Simulation summary

Within PBEsol, ordered Zr0.8Hf0.2O2 [R-3m, rhombohedral] is found to have a conventional cell volume (hexagonal axes) of 485.8 Å³ and a number of atoms in the cell of 45.
NaAgIn2S4 [C2, monoclinic] was studied in PET-MAD-S 1.6+D3(BJ) (machine-learned potential), where its conventional cell volume equals 401.4 Å³, its number of formula units Z equals 2 and its volume per atom equals 25.08 Å³.
Ra2NaAg3Si2S8 [P2] was studied in PET-MAD-S 1.6 (machine-learned potential), where its conventional cell volume (Z = 1) equals 393.3 Å³ and its volume per atom equals 24.58 Å³.
CsInBr2 [R-3m, rhombohedral] was studied in r2SCAN, where its conventional cell volume (hexagonal axes) equals 508.7 Å³ and its number of formula units Z equals 3.
Within PBEsol, RuCu2Al3 [P-3m1, trigonal] is found to have a conventional cell volume of 77.72 Å³ and a number of atoms in the cell of 6.
Ti5Nb2N7 [C2/m, monoclinic] was studied in PET-OMAD-S (machine-learned potential), where its conventional cell volume (Z = 2) equals 270.3 Å³.
Within BEEF-vdW, Cu2CdGeSe2Te2 [Fmm2] is found to have a conventional cell volume (32 atoms) of 878.4 Å³.
Sc3GaN4 [Cmmm] was studied in r2SCAN, where its conventional cell volume equals 176.2 Å³ and its number of formula units Z equals 2.